| crystal | space group | system | theory | remark | ΔE_sub [eV] |
|---|---|---|---|---|---|
| Ca₂AsH | Cmcm | bismuth incorporated on the calcium sublattice (12-fold site), sublattice concentration 1/16 | r2SCAN | - | 3.23 |
| 4H(a)-TaSe₂ | - | tin incorporated on the selenium sublattice (site 1 of 4), sublattice concentration 1/32 | r²SCAN+D3(BJ) | doubtful: the cells may differ in a second way, such as a distortion that only some of them made, so their differences needn't come from the stated change | 2.09 |
| Al6C3N2 | R-3m | Pb substituting for Al (next to 3 C), 1 in 18 | PBEsol | - | 4.99 |
| B2 CoFe | Pm-3m | Cd substituting for Fe, 1 in 16 | r²SCAN+rVV10 | - | 1.55 |
| h-YInO₃ | - | phosphorus incorporated on the oxygen sublattice (site 3 of 4), sublattice concentration 1/18 | PBEsol | - | 7.04 |
| indium aluminum phosphide In₂Al₃P₅ | C2 | tin incorporated on the indium sublattice, sublattice concentration 1/6 | PBEsol | - | 1.25 |
| Sc-Au-Ag compound Sc₂AuAg₃ | P4mm | indium incorporated on the silver sublattice (next to 5 Ag and 5 Sc), sublattice concentration 1/12 | PBEsol | - | -0.10 |
| zirconium titanium carbide ZrTi₅C₆ | P4/mmm | nitrogen incorporated on the carbon sublattice (site 3 of 4), sublattice concentration 1/24 | PET-MAD-S 1.6 (machine-learned potential) | - | -2.73 |